DFT results

Tl₄Ta₂S₁₁ [No. 2], (001) surface, S-terminated, with Tl beneath by r2SCAN+rVV10 => tensile surface stress averaged over directions 0.3 N/m
CeCuPb [P63/mmc], (10-10) surface, ending in half a plane of Ce over CuPb by r2SCAN meta-GGA => tensile surface stress averaged over directions 0.3 N/m
CaSn₄Te₅ [No. 139], (110) surface, CaSn₄Te₅-terminated, with CaSn₄Te₅ beneath by r2SCAN+rVV10 => tensile surface stress averaged over directions 0.0 N/m
CoAl₂Si₂ [No. 12], (010) surface, CoAl₂Si₂-terminated, with CoAl₂Si₂ beneath by r2SCAN meta-GGA => tensile surface stress averaged over directions 2.7 N/m
Nb₂FeB₂ [No. 127], (201) surface, B-terminated, with Nb beneath by r2SCAN meta-GGA => tensile surface stress averaged over directions 3.3 N/m
Ta₂CN [No. 123], (100) surface, terminated by a half-occupied layer of TaC, with TaN beneath by r2SCAN meta-GGA => tensile surface stress averaged over directions 4.2 N/m
SrCa₃Cu [No. 11], (101̄) surface, Ca-terminated, with Ca and Sr beneath by r2SCAN meta-GGA => tensile surface stress averaged over directions 0.3 N/m
K₃CeP₂S₈ [No. 14], (121̄) surface, K₄S₂-terminated, with K₂Ce₂S₁₀ beneath by r2SCAN+rVV10 => tensile surface stress averaged over directions 0.1 N/m
Pr2Co2I [P63/mmc], (0001) surface, ending in half a plane of I over Pr by r2SCAN+rVV10 => tensile surface stress averaged over directions 0.2 N/m
B2 PdBe, (100) surface, terminated by a half-occupied layer of Be, with Pd beneath by r2SCAN meta-GGA => tensile surface stress averaged over directions 2.6 N/m
TaW [No. 74], (011) surface, Ta-terminated, with W beneath by r2SCAN meta-GGA => tensile surface stress averaged over directions 3.8 N/m
ScFe2Si2 [Pbcm], (100) surface, ending in Si over Fe by r2SCAN meta-GGA => tensile surface stress averaged over directions 1.4 N/m
Sc₄SiSe₃ [No. 139], (100) surface, Sc₄SiSe₃-terminated, with Sc₄SiSe₃ beneath by r2SCAN meta-GGA => tensile surface stress averaged over directions 1.6 N/m
BiCu₃S₄ [No. 121], (102) surface, S-terminated, with BiCu₃S₂ beneath by r2SCAN meta-GGA => tensile surface stress averaged over directions 0.3 N/m
2H-AgInO2 [P63/mmc], (11-20) surface, ending in AgInO2 over AgInO2 by r2SCAN meta-GGA => tensile surface stress averaged over directions 0.3 N/m
tetragonal silver gallium sulfide, (110) surface, S-terminated, with AgGa beneath by r2SCAN meta-GGA => tensile surface stress averaged over directions 0.6 N/m
YMgAu₂ [No. 225], (100) surface, terminated by a half-occupied layer of Au, with YMg beneath by r2SCAN meta-GGA => tensile surface stress averaged over directions 0.3 N/m
YAgW2O8 [C2/m], (110) surface, ending in O over O and YAgO2 by r2SCAN meta-GGA => tensile surface stress averaged over directions 0.5 N/m
CsTi₂Cl₇ [No. 11], (100) surface, Cs-terminated, with Cl beneath by r2SCAN+U+rVV10 => tensile surface stress averaged over directions 0.0 N/m
Sr₃Se₂S [No. 71], (103) surface, Sr₃Se₂S-terminated, with Sr₃Se₂S beneath by r2SCAN+rVV10 => tensile surface stress averaged over directions 0.8 N/m
γ-germanium nitride [No. 227], (111) surface, terminated by a half-occupied layer of Ge, with Ge and 4 N beneath by r2SCAN meta-GGA => tensile surface stress averaged over directions -1.9 N/m
YCuP₂ [No. 129], (001) surface, terminated by a half-occupied layer of P, with Y beneath by r2SCAN meta-GGA => tensile surface stress averaged over directions -0.1 N/m
SrSn₄Te₅ [No. 71], (103) surface, SnTe-terminated, with SnTe and SrTe beneath by r2SCAN+rVV10 => tensile surface stress averaged over directions -0.2 N/m
CaLa₅Te₆ [No. 12], (001) surface, terminated by a half-occupied layer of CaLa₂, with 3 Te beneath by r2SCAN+rVV10 => tensile surface stress averaged over directions 0.1 N/m
Y₃Pd₄ [No. 148], (145̄0) surface, YPd-terminated, with YPd₂ beneath by r2SCAN meta-GGA => tensile surface stress averaged over directions 1.6 N/m
GdNiP [No. 194], (101̄4) surface, NiP-terminated, with 2 Gd beneath by r2SCAN meta-GGA => tensile surface stress averaged over directions 0.7 N/m
Nb₃SiC [No. 63], (130) surface, Si-terminated, with Nb beneath by r2SCAN meta-GGA => tensile surface stress averaged over directions 2.4 N/m
SrOsO3 [Pnma], (001) surface, ending in 2 O over O by r2SCAN meta-GGA => tensile surface stress averaged over directions 2.0 N/m
La2Ti2O7 [P21], (100) surface, ending in TiO2 over TiO by r2SCAN meta-GGA => tensile surface stress averaged over directions 1.3 N/m
La₂Al₃Ge₄ [No. 64], (001) surface, terminated by a half-occupied layer of Al, with Ge beneath by r2SCAN meta-GGA => tensile surface stress averaged over directions 1.5 N/m
Ru₂O₅ [No. 15], (100) surface, terminated by a half-occupied layer of O, with O and Ru beneath by r2SCAN meta-GGA => tensile surface stress averaged over directions 0.4 N/m
RbOs₂O₆ [No. 227], (111) surface, terminated by a half-occupied layer of Os, with Rb beneath by r2SCAN meta-GGA => tensile surface stress averaged over directions -0.7 N/m